First-principles data

- tetragonal Zr2Ni2GaSb (I-42d, no. 122): HSE06 + SOC intrinsic Seebeck coefficient at 600 K with DOS scattering -562 uV/K, intrinsic Seebeck coefficient at 900 K with DOS scattering -406 uV/K
- monoclinic HfTi2Ni4As4 (Pm, no. 6): HSE06 + SOC intrinsic Seebeck coefficient at 300 K with DOS scattering 13 uV/K, intrinsic Seebeck coefficient at 600 K with DOS scattering 24 uV/K, intrinsic Seebeck coefficient at 900 K with DOS scattering 33 uV/K
- monoclinic ordered ZnSiAs0.5P1.5 (C2, no. 5): r2SCAN + SOC intrinsic Seebeck coefficient at 900 K with DOS scattering -103 uV/K
- monoclinic K2Cu2GeS4 (P2/c, no. 13): r2SCAN + SOC intrinsic Seebeck coefficient at 900 K with DOS scattering -902 uV/K
- hexagonal BaAgBi (P63/mmc, no. 194): r2SCAN + SOC (remark: The undoped crystal's own electrons and holes change the coefficient by 10 μV/K or more up to 10¹⁹ per cm³ at 300 K, up to 10¹⁹ at 600 K and up to 10²⁰ at 900 K, and the second set's often at heavier doping and lower temperature too. Those values, of which some even have their sign reversed, hang on the overlap, and on giving electrons and holes the same relaxation time. r2SCAN can close a real gap) intrinsic Seebeck coefficient at 300 K with DOS scattering 26 uV/K, intrinsic Seebeck coefficient at 600 K with DOS scattering 37 uV/K, intrinsic Seebeck coefficient at 900 K with DOS scattering 46 uV/K
- monoclinic ordered CuGaTe1.5S0.5 (C2, no. 5): HSE06 + SOC intrinsic Seebeck coefficient at 900 K with DOS scattering -675 uV/K
- rhombohedral ordered Cd0.5Zn0.5Te0.5Se0.5 (R3m, no. 160): r2SCAN + SOC intrinsic Seebeck coefficient at 600 K with DOS scattering -824 uV/K, intrinsic Seebeck coefficient at 900 K with DOS scattering -561 uV/K
- monoclinic HgCd2S3 (Cc, no. 9): r2SCAN + SOC (remark: The undoped crystal's own electrons and holes change the coefficient by 10 μV/K or more up to 10¹⁸ per cm³ at 900 K, and the second set's often at heavier doping and lower temperature too. Those values hang on the gap, and on giving electrons and holes the same relaxation time. r2SCAN usually makes a gap too narrow. HSE06 gives these bands a gap of 1.51 eV) intrinsic Seebeck coefficient at 600 K with DOS scattering -744 uV/K, intrinsic Seebeck coefficient at 900 K with DOS scattering -482 uV/K
- hexagonal ordered InTe0.5Se0.5 (P-6m2, no. 187): HSE06 + SOC intrinsic Seebeck coefficient at 300 K with DOS scattering -888 uV/K, intrinsic Seebeck coefficient at 600 K with DOS scattering -475 uV/K, intrinsic Seebeck coefficient at 900 K with DOS scattering -328 uV/K
- cubic DyP (Fm-3m, no. 225): r2SCAN + SOC (remark: The undoped crystal's own electrons and holes change the coefficient by 10 μV/K or more up to 10²⁰ per cm³ at 300 K, up to 10²¹ at 600 K and up to 10²¹ at 900 K, and the second set's often at heavier doping and lower temperature too. Those values, of which some even have their sign reversed, hang on the overlap, and on giving electrons and holes the same relaxation time. r2SCAN can close a real gap. In the DFT code and without spin-orbit coupling, HSE06 gives these bands no gap) intrinsic Seebeck coefficient at 300 K with DOS scattering -5 uV/K, intrinsic Seebeck coefficient at 600 K with DOS scattering -10 uV/K, intrinsic Seebeck coefficient at 900 K with DOS scattering -15 uV/K
- orthorhombic W2NiB2 (Immm, no. 71): r2SCAN + SOC (remark: The undoped crystal's own electrons and holes change the coefficient by 10 μV/K or more up to 10²¹ per cm³ at 300 K, up to 10²¹ at 600 K and up to 10²¹ at 900 K, and the second set's often at heavier doping and lower temperature too. Those values hang on the overlap, and on giving electrons and holes the same relaxation time. r2SCAN can close a real gap. HSE06 gives these bands no gap) intrinsic Seebeck coefficient at 300 K with DOS scattering -8 uV/K, intrinsic Seebeck coefficient at 600 K with DOS scattering -3 uV/K, intrinsic Seebeck coefficient at 900 K with DOS scattering 1 uV/K
- rhombohedral Sr3Ca3SnS8 (R-3m, no. 166): r2SCAN + SOC intrinsic Seebeck coefficient at 900 K with DOS scattering -820 uV/K
- monoclinic Ti3SnO7 (P21/m, no. 11): r2SCAN + SOC intrinsic Seebeck coefficient at 900 K with DOS scattering 210 uV/K
- tetragonal NbAs (I41md, no. 109): r2SCAN + SOC (remark: The undoped crystal's own electrons and holes change the coefficient by 10 μV/K or more up to 10²⁰ per cm³ at 300 K, up to 10²⁰ at 600 K and up to 10²¹ at 900 K, and the second set's often at heavier doping and lower temperature too. Those values, of which some even have their sign reversed, hang on the overlap, and on giving electrons and holes the same relaxation time. r2SCAN can close a real gap. HSE06 gives these bands no gap) intrinsic Seebeck coefficient at 300 K with DOS scattering 21 uV/K, intrinsic Seebeck coefficient at 600 K with DOS scattering 20 uV/K, intrinsic Seebeck coefficient at 900 K with DOS scattering 19 uV/K
- orthorhombic Cu2CdSiTe2Se2 (Fmm2, no. 42): r2SCAN + SOC (remark: The undoped crystal's own electrons and holes change the coefficient by 10 μV/K or more up to 10¹⁸ per cm³ at 600 K and up to 10¹⁹ at 900 K, and the second set's often at heavier doping and lower temperature too. Those values, of which some even have their sign reversed, hang on the gap, and on giving electrons and holes the same relaxation time. r2SCAN usually makes a gap too narrow. HSE06 gives these bands a gap of 1.08 eV) intrinsic Seebeck coefficient at 300 K with DOS scattering -804 uV/K, intrinsic Seebeck coefficient at 600 K with DOS scattering -435 uV/K, intrinsic Seebeck coefficient at 900 K with DOS scattering -310 uV/K
- rhombohedral ordered Sr0.5Ca0.5Te (R-3m, no. 166): r2SCAN + SOC intrinsic Seebeck coefficient at 900 K with DOS scattering -126 uV/K